With r²SCAN+U shifted to the HSE06 gap, we obtain for the rubidium vanadium fluoride Rb₂V₃F₈ in C2/m a direct absorption onset at α = 1 μm⁻¹ of 4.40 eV, a calculated absorption onset energy minus bandgap of 1.42 eV, a direct absorption onset at α = 10 μm⁻¹ of 8.66 eV, an α_dir(589 nm) of 0.00 per μm and an ideal PCE at 0.5 μm absorber thickness (direct transitions only) of 0.2 %.
Calculations on Cu₃Fe₄P₆O₂₄ in P-1 with r²SCAN+U shifted to the HSE06 gap yield a direct absorption onset at α = 1 μm⁻¹ of 3.70 eV, a calculated absorption onset energy minus bandgap of 0.17 eV, a direct absorption onset at α = 10 μm⁻¹ of 4.78 eV, an α_dir(589 nm) of 0.00 per μm and an ideal PCE at 0.5 μm absorber thickness (direct transitions only) of 0.3 %.
Calculations on C14H12CdN4OS2 in C2/c with r²SCAN+rVV10 shifted to the HSE06 gap yield a direct absorption onset at α = 1 μm⁻¹ of 4.10 eV, a calculated absorption onset energy minus bandgap of 0.02 eV, a direct absorption onset at α = 10 μm⁻¹ of 4.48 eV, an α_dir(589 nm) of 0.00 per μm and an ideal PCE at 0.5 μm absorber thickness (direct transitions only) of 0.0 %.
Calculations on the lanthanum titanium niobium oxide LaTiNbO₆ in P-31c with r²SCAN shifted to the HSE06 gap yield a direct absorption onset at α = 1 μm⁻¹ of 5.20 eV, a calculated absorption onset energy minus bandgap of 0.15 eV, a direct absorption onset at α = 10 μm⁻¹ of 5.36 eV, an α_dir(589 nm) of 0.00 per μm and an ideal PCE at 0.5 μm absorber thickness (direct transitions only) of 0.0 %.
Calculations on Y-211 (Y211) with r²SCAN shifted to the HSE06 gap yield a direct absorption onset at α = 1 μm⁻¹ of 3.79 eV, a calculated absorption onset energy minus bandgap of 0.01 eV, a direct absorption onset at α = 10 μm⁻¹ of 3.83 eV, an α_dir(589 nm) of 0.00 per μm and an ideal PCE at 0.5 μm absorber thickness (direct transitions only) of 0.3 %.
Calculations on Mg₂BN₂Br in C2/c with r²SCAN shifted to the HSE06 gap yield a direct absorption onset at α = 1 μm⁻¹ of 5.30 eV, a calculated absorption onset energy minus bandgap of 0.69 eV, a direct absorption onset at α = 10 μm⁻¹ of 6.09 eV, an α_dir(589 nm) of 0.00 per μm and an ideal PCE at 0.5 μm absorber thickness (direct transitions only) of 0.0 %.
With r²SCAN shifted to the HSE06 gap, we obtain for U₃K₂Te₄O₁₈ in P-1 a direct absorption onset at α = 1 μm⁻¹ of 3.84 eV, a calculated absorption onset energy minus bandgap of 0.21 eV, a direct absorption onset at α = 10 μm⁻¹ of 4.18 eV, an α_dir(589 nm) of 0.00 per μm and an ideal PCE at 0.5 μm absorber thickness (direct transitions only) of 0.2 %.
Calculations on C₂H₄NaO₆P in P2/c with r²SCAN+rVV10 shifted to the HSE06 gap yield a direct absorption onset at α = 1 μm⁻¹ of 7.09 eV, a calculated absorption onset energy minus bandgap of 0.13 eV, a direct absorption onset at α = 10 μm⁻¹ of 7.60 eV, an α_dir(589 nm) of 0.00 per μm and an ideal PCE at 0.5 μm absorber thickness (direct transitions only) of 0.0 %.